Q: What does r2SCAN+rVV10 give for BaCa2Sb2 (P-3m1, #164) (evaluated at temperature T = 600 K)?
A: The median mean free path of heat carriers is 17 nm, the median group velocity vg of the heat carriers is 1.9 km s⁻¹ and the median lifetime of heat-carrying phonons is 8.1 ps.

Q: What does r2SCAN+rVV10 give for BaSi2As2 (P4_2mc, #105) (evaluated at temperature T = 300 K)?
A: The median mean free path of heat carriers is 72 nm, the median group velocity vg of the heat carriers is 2.6 km s⁻¹ and the median lifetime of heat-carrying phonons is 28 ps.